Computed values

formula	space group	functional	result
RuNiSi2	Pmn2_1	r²SCAN	volume of the conventional unit cell 101.9 Å³; number of atoms in the cell 8; volume per atom 12.74 Å³
Y2ZnO4	C2/m	r²SCAN	unit cell volume 394.0 Å³; number of formula units Z 4
CsSiI3	R3m	r²SCAN+rVV10	volume of the unit cell (hexagonal axes) 615.5 Å³; number of atoms in the cell 15
CsBiF4	R-3m	r²SCAN	volume of the conventional unit cell (hexagonal axes, Z = 3) 356.5 Å³; volume per atom 19.80 Å³